Calculated properties

crystal; space group; method; remark; result
WMo₃; R-3m; DFT (PBE); -; conventional cell volume (hexagonal axes, 12 atoms) 190.3 Å³
Ta₂TiMo₉; Immm; hybrid DFT (HSE06); -; "unit cell volume 377.6 Å³; number of atoms in the cell 24; volume per atom 15.74 Å³"
NaScRu₂O₆; I-42m; WC; -; "conventional cell volume 218.9 Å³; number of formula units Z 2"
VS; P-6m2; DFT-LDA; -; "conventional cell volume (2 atoms) 24.89 Å³; volume per atom 12.44 Å³"
MgCdSi2As4; I-4; hybrid DFT (HSE06); -; "conventional cell volume 377.9 Å³; number of atoms in the cell 16"
lonsdaleite Ge; -; Tersoff (force field); -; "volume of the conventional unit cell (4 atoms) 90.50 Å³; volume per atom 22.62 Å³"
Cs₂CuYCl₆; Fm-3m; DFT (r2SCAN); -; "cell volume V 1128 Å³; number of atoms in the cell 40; volume per atom 28.19 Å³"
TiMoAlC; P-6m2; PET-OMAD-S (machine-learned potential); -; "conventional cell volume 105.4 Å³; number of atoms in the cell 8"
Zr₂TlIn; P4/mmm; DFT (r2SCAN); -; "unit cell volume 88.84 Å³; number of formula units Z 1; volume per atom 22.21 Å³"
Mo2S3Se; P3m1; PBE+D3(BJ); -; "conventional cell volume 107.1 Å³; number of formula units Z 1"
TaRhNi; P63/mmc; LAK; -; "cell volume (6 atoms) 86.62 Å³; volume per atom 14.44 Å³"
CoPd₂; I4/mmm; DFT (PBEsol); -; unit-cell volume (Z = 2) 80.09 Å³
MgAl₂ZrO₆; P4/mmm; SCAN; -; volume of the unit cell (Z = 1) 94.36 Å³
Ba₇Au₂N₂; C2/m; DFT (r2SCAN); -; conventional cell volume (Z = 2) 965.6 Å³
La₆Pt₄CuAuIn₆; P-62m; DFT (r2SCAN); -; "unit-cell volume 433.6 Å³; number of formula units Z 1"
HfMoN₂; P-6m2; LAK; -; "volume of the unit cell 44.80 Å³; number of atoms in the cell 4; volume per atom 11.20 Å³"
BaMg₅Ag₂; Immm; DFT (r2SCAN); -; "unit-cell volume 409.9 Å³; number of atoms in the cell 16"
InAlS₂; I4/mcm; DFT (r2SCAN); -; "cell volume 364.6 Å³; number of formula units Z 4"
InAlP₂; I-42d; DFT (r2SCAN); -; "conventional cell volume 366.7 Å³; number of atoms in the cell 16"
Ta₈Cr; I4/mmm; hybrid DFT (HSE06); -; unit cell volume (18 atoms) 313.2 Å³
Nb₂Mo₃Al; R-3m; r2SCAN+SOC; -; volume of the conventional unit cell (hexagonal axes, 18 atoms) 300.3 Å³
UPt; Cmcm; DFT (PBEsol); doubtful: a label or description may not fit the structure that was computed; unit-cell volume (Z = 4) 161.6 Å³
W₃Ge₂Si₄; C2/m; DFT (PBE); -; "unit cell volume 256.6 Å³; number of atoms in the cell 18"
Ba₂AgTaO₅; Pnna; DFT (r2SCAN); -; unit-cell volume (36 atoms) 573.5 Å³
SrAuSn₂; Cmcm; PET-OMAD-S (machine-learned potential); -; "unit cell volume 429.4 Å³; number of formula units Z 4"
chalcopyrite CdSnAs₂; -; DFT-LDA; -; unit cell volume (16 atoms) 433.4 Å³
Ag₂In₂Te₃S; C2; PET-MAD-S 1.6 (machine-learned potential); -; "unit-cell volume (16 atoms) 501.1 Å³; volume per atom 31.32 Å³"
CsCa(N₃)₃·H₂O; P-1; DFT (r2SCAN); -; volume of the conventional unit cell (28 atoms) 423.4 Å³
fcc Al; -; revPBE+D3(BJ); -; "unit cell volume (4 atoms) 61.92 Å³; volume per atom 15.48 Å³"
W₂MoGe₆; C222; PET-MAD-S 1.6+D3(BJ) (machine-learned potential); -; volume of the unit cell (Z = 2) 264.1 Å³
In₅Ga₃Te₄Se₄; Cm; rVV10; -; "cell volume (32 atoms) 965.6 Å³; volume per atom 30.17 Å³"
Li₂SiB₁₂C; Ima2; DFT (r2SCAN); -; cell volume (Z = 4) 507.5 Å³